DFT results

Task: estimate the HSE06 hybrid DFT result for CrCu2 [I4/mmm].
Answer: total magnetic moment per formula unit 0.00 μB

Q: What does r2SCAN meta-GGA give for BaVSe4 [Pc]?
A: The total magnetic moment per formula unit is 0.00 μB.

Q: What does r²SCAN+rVV10 give for BiInS3 [Pm, No. 6]?
A: The total spin moment is 0.00 μB/formula unit.

Task: estimate the DFT (PBE) result for Y2Ru [I4/mcm, No. 140].
Answer: magnetic moment 0.00 μB per formula unit

Task: estimate the revTPSS result for Fe2MnGa [Fm-3m] (remark: in its own antiferromagnetic order).
Answer: net magnetic moment 0.00 μB/formula unit

Q: What does r²SCAN+rVV10 give for Au2SbAsTe2 [P2_1, No. 4]?
A: The net magnetic moment is 0.00 μB per formula unit.

Task: estimate the r2SCAN meta-GGA result for Ca5Mg4In [P4/m, No. 83].
Answer: net moment per formula unit 0.00 μB

Task: estimate the r²SCAN+rVV10 result for ZnHfB4C16N16 [P-3m1] (remark: the magnetic order is undecided).
Answer: magnetic moment per formula unit 2.00 μB

Q: What does r2SCAN meta-GGA give for YCrSeO6 [P-31c] (remark: other calculations of this phase find no net moment)?
A: The total magnetic moment per formula unit is 3.00 μB.

Q: What does r²SCAN+rVV10 give for SrRuP [P4/nmm, No. 129]?
A: The net moment per formula unit is 0.00 μB.

Task: estimate the DFT (PBE) result for RhNi2Cu2 [I4/mmm, No. 139] (remark: another spin order may be lower).
Answer: M_tot per f.u. 1.40 μ_B

Task: estimate the DFT (PBE) result for V3Mn3Sn2 [Pm, No. 6] (remark: doubtful; another spin order may be lower).
Answer: net magnetic moment 4.61 μB/formula unit

Task: estimate the DFT (PBEsol) result for Hf2Nb2CrN5 [R3m, No. 160] (remark: another spin order may be lower).
Answer: net moment per formula unit 2.04 μB

Q: What does DFT-LDA give for RuNi3Co2 [P3m1, No. 156] (remark: another spin order may be lower)?
A: The total spin moment is 4.33 μB per formula unit.

Task: estimate the HSE06+D3 result for Y2Sn3S6 [C2/m, No. 12].
Answer: magnetic moment 0.00 μB per formula unit

Task: estimate the DFT (PBE) result for AuRuC2O6 [R-3, No. 148] (remark: another spin order may be lower).
Answer: net moment per formula unit 0.98 μB

Task: estimate the HSE06 hybrid DFT result for YScO3 [Pnma].
Answer: total magnetic moment per formula unit 0.00 μB

Q: What does r2SCAN meta-GGA give for Y3SiTe6 [Cccm]?
A: The total spin moment is 0.00 μB/formula unit.

Q: What does HSE06 hybrid DFT give for C-type Lu2Si2O7?
A: The total spin moment is 0.00 μB per formula unit.

Task: estimate the PBE+U result for EuAu3Al7 [R-3c, No. 167] (remark: another spin order may be lower).
Answer: total spin moment per formula unit 7.14 μB

Task: estimate the HSE06 hybrid DFT result for Pd3FeAg2 [P4/mmm, No. 123] (remark: another spin order may be lower).
Answer: magnetic moment 4.10 μB per formula unit

Task: estimate the r2SCAN meta-GGA result for NaCaSb [P-62m].
Answer: magnetic moment 0.00 μB/formula unit

Task: estimate the r2SCAN meta-GGA result for ZnMn2O4 [I41/amd].
Answer: magnetic moment 0.00 μB/formula unit

Task: estimate the r2SCAN meta-GGA result for Zn3CoFe8O16 [P-4m2, No. 115].
Answer: net magnetic moment 0.00 μB per formula unit